Calculated properties

crystal; space group; system; theory; minimum optical phonon frequency ω_min at the Γ point (imaginary modes negative) [cm^-1]
tetragonal In2 Li1 Sb1 Te2; I-4m2, no. 119; -0.75% biaxial strain parallel to (110); r2SCAN; 39.09
cubic Ir-Au compound IrAu7; Fm-3m, no. 225; -; PBEsol; 61.36